DFT results

compound, space group, method, result, expt.
BaBi₂Nb₂O₉ (barium bismuth niobate), "Cmc2₁, orthorhombic", r2SCAN, "hole effective mass along b 2.7 m_e; mh* along c 2.9 m_e; m*h,a 16 m_e", -
CsCeIn₂Br₆, "R3, rhombohedral", r2SCAN+U, hole effective mass mh* in the (001) plane 30 m_e; mh* along c 45 m_e, -
Y₂Ag₃BiSe₆, "C2/m, monoclinic", r2SCAN, hole effective mass along b 0.20 m_e; mh at 2° to [001] 0.24 m_e; hole effective mass mh* at 2° from the (100) normal 12 m_e, -
MgSn₃Br₈, "C222, orthorhombic", r2SCAN+rVV10, "mh* along c 0.14 m_e; m*h,a 0.15 m_e; hole effective mass along b 7.2 m_e", -
Ba₂SiS₈O₂₈, "P2₁/c, monoclinic", r2SCAN, "m*h,a 6.8 m_e", -
CuTcO₄Br, "P1̄, triclinic", r2SCAN, hole effective mass at 9 degrees from the crystallographic a direction 4.8 m_e; m*h (17° off [111]) 8.3 m_e; m*h (7° off [011̄]) 24 m_e, -
Tl3La2BiSe6, C2/m, r2SCAN+rVV10, mh at 4° to [001] 0.37 m_e; hole effective mass mh* at 4° from the (100) normal 0.53 m_e; hole effective mass along b 0.59 m_e, -
MgTi2O5, P21, r2SCAN, hole effective mass along b 1.4 m_e; hole effective mass mh* at 3° from the (100) normal 5.6 m_e; mh at 3° to [001] 18 m_e, -
SnS (tin monosulfide), "Fddd, orthorhombic", r2SCAN+rVV10, "mh* along c 0.12 m_e; hole effective mass along b 0.31 m_e; m*h,a 0.64 m_e", "SnS (orthorhombic, Pnma): hole mass 0.95 m_e (density-of-states), hole mass 0.2 m_e (single crystal, in the basal plane, infrared free-carrier reflection)"
In₅S₅Br, "Pmn2₁, orthorhombic", r2SCAN, "mh* along c 0.60 m_e; m*h,a 0.73 m_e; hole effective mass along b 1.8 m_e", -
Rb₃K₂InBr₆, "C2/m, monoclinic", r2SCAN+rVV10, hole effective mass along b 4.1 m_e; mh* along c 5.7 m_e; mh* (⊥ bc plane) 41 m_e, -
Ba2EuRuO6, C2/m, r2SCAN, mh* (⊥ bc plane) 1.3 m_e; hole effective mass along b 1.8 m_e; mh* along c 2.6 m_e, -
C19H17Cl2PPd, P-1, r2SCAN+rVV10, m*h (2° off [110]) 25 m_e, -
CsK2Tl3F6, C2/m, r2SCAN, hole effective mass along b 1.6 m_e; mh* along c 4.4 m_e, -
CsNa₂YCl₆, "R3, rhombohedral", r2SCAN+rVV10, hole effective mass mh* in the (001) plane 3.5 m_e; mh* along c 17 m_e, -
Fr3Sb2Br9, P-3m1, r2SCAN+rVV10, hole effective mass mh* in the (001) plane 2.0 m_e; mh* along c 0.43 m_e, -
C₁₂H₁₃N₃O₅, "P1̄, triclinic", r2SCAN+rVV10, m*h (13° off [011]) 6.2 m_e; m*h (8° off [011̄]) 33 m_e, -
Rb₃Sr₂PaS₆, "C2/m, monoclinic", r2SCAN+rVV10, "m*h,a 2.0 m_e; hole effective mass along b 2.4 m_e; hole effective mass mh* normal to the (001) plane 11 m_e", -
Ca2MnO3, P-3m1, r2SCAN+U, hole effective mass mh* in the (001) plane 12 m_e; mh* along c 18 m_e, -
KLiHgS₂, "I4̄m2, tetragonal", r2SCAN, hole effective mass mh* in the (001) plane 2.4 m_e; mh* along c 0.32 m_e, -
C₁₅H₁₄BrN₃O₂S, "P1̄, triclinic", r2SCAN+rVV10, mh* (11° from b*) 4.2 m_e; hole effective mass at 4 degrees from the crystallographic a direction 9.0 m_e; hole effective mass at 2° from the c* axis 42 m_e, -
FeP4, C2/c, r2SCAN, mh at 15° to [001] 0.79 m_e; hole effective mass along b 1.7 m_e; hole effective mass mh* at 15° from the (100) normal 2.6 m_e, -
C₁₃H₁₇NO₄, "P1̄, triclinic", r2SCAN+rVV10, m*h (7° off [110]) 2.9 m_e; m*h (9° off [11̄0]) 12 m_e, -
perovskite copper selenite, "Pnma, orthorhombic", r2SCAN, "hole effective mass along b 1.8 m_e; m*h,a 3.2 m_e; mh* along c 5.3 m_e", -
K2Mg2SbAs, P4mm, r2SCAN+rVV10, hole effective mass mh* in the (001) plane 0.44 m_e; mh* along c 31 m_e, -
Na9LaSi4S12, C2, r2SCAN, m*h (9° off [101]) 2.2 m_e; hole effective mass along b 7.3 m_e; mh at 26° to [001] 8.9 m_e, -
HgGa4Sb4Te, R3m, r2SCAN+rVV10, hole effective mass mh* in the (001) plane 0.23 m_e; mh* along c 0.87 m_e, -
AgHI₂, "Pccm, orthorhombic", r2SCAN+rVV10, "m*h,a 0.76 m_e; hole effective mass along b 1.2 m_e; mh* along c 1.3 m_e", -
Sn(SO₄)₂·2H₂O, "P2₁/c, monoclinic", r2SCAN+rVV10, hole effective mass along b 4.5 m_e; hole effective mass at 16° from the c* axis 7.2 m_e; hole effective mass at 16 degrees from the crystallographic a direction 22 m_e, -
Y2S3, C2/c, r2SCAN+rVV10, hole effective mass at 7° from the c* axis 0.82 m_e; hole effective mass at 7 degrees from the crystallographic a direction 2.0 m_e; hole effective mass along b 2.9 m_e, -
SrZnPH, "P4/nmm, tetragonal", r2SCAN, hole effective mass mh* in the (001) plane 0.60 m_e, -
Rb₂MnI₂Cl₄, "I4/mmm, tetragonal", r2SCAN+U+rVV10, hole effective mass mh* in the (001) plane 3.6 m_e; mh* along c 0.22 m_e, -